DFT results

the study of adsorption in HSE06+D4 (starting from r2SCAN+rVV10's structures) gives the (1110) surface of MgHg4Te5 (I-4m2) an E_ads of CO (HSE06+D4) of -0.50 eV.